formula  symmetry  theory  nearest atom-pair distance across the interlayer gap [Å]
BiGaTe  Pm  r2SCAN+rVV10  4.04